Al2NiCa in No. 63 was studied in DFT-r2SCAN, where its volume of the conventional unit cell (Z = 4) equals 297.9 Å³. Within DFT-PBEsol, ScTi3Mo2Al2 in P-4m2 is found to have a volume of the conventional unit cell of 129.0 Å³ and a number of formula units Z of 1. Within r2SCAN+D4, PH3Cl2 in No. 166 is found to have a volume of the conventional unit cell (hexagonal axes) of 660.2 Å³, a number of formula units Z of 6 and a volume per atom of 18.34 Å³. RhAlMo2 in No. 65 was studied in PET-OMat-S (machine-learned potential), where its volume of the conventional unit cell equals 120.0 Å³, its number of atoms in the cell equals 8 and its volume per atom equals 15.00 Å³. Within EAM (force field), Au6PdMg in No. 139 is found to have a volume of the conventional unit cell (Z = 2) of 272.4 Å³. Within DFT (LDA), Mo3S3Se2Te in P3m1 is found to have a volume of the conventional unit cell (9 atoms) of 170.4 Å³ and a volume per atom of 18.93 Å³. Within r2SCAN+U, MoBaF5 in No. 15 is found to have a volume of the conventional unit cell of 548.0 Å³, a number of formula units Z of 4 and a volume per atom of 19.57 Å³. Within DFT-r2SCAN, RbLaPd2H6 in C2/c is found to have a volume of the conventional unit cell (Z = 4) of 646.0 Å³. SiCoGe in No. 62 was studied in N12, where its volume of the conventional unit cell (12 atoms) equals 160.3 Å³ and its volume per atom equals 13.36 Å³. Within DFT-r2SCAN, RuIr2B2 in P63/mmc is found to have a volume of the conventional unit cell of 111.8 Å³ and a number of atoms in the cell of 10. Within rigid-ion Morse (force field), rhombohedral BaTiO3 in R3m (remark: doubtful: this method may have relaxed the cell to another structure than the given one) is found to have a volume of the conventional unit cell (hexagonal axes) of 192.4 Å³ and a number of atoms in the cell of 15. Within r2SCAN+rVV10, AlGa4As5 in No. 82 is found to have a volume of the conventional unit cell of 450.8 Å³ and a number of formula units Z of 2. Within SevenNet-l3i5 (machine-learned potential), HCdOBr in P63mc is found to have a volume of the conventional unit cell (Z = 2) of 137.2 Å³ and a volume per atom of 17.16 Å³. NbOFBr2 in C2 was studied in r2SCAN+D3(BJ), where its volume of the conventional unit cell (Z = 4) equals 465.4 Å³. Within DFT-r2SCAN, cuprostibite (Cu2Sb) is found to have a volume of the conventional unit cell of 96.93 Å³ and a number of formula units Z of 2. Li2Cu2H in R-3m was studied in DFT-PBEsol, where its volume of the conventional unit cell (hexagonal axes) equals 149.7 Å³, its number of formula units Z equals 3 and its volume per atom equals 9.980 Å³.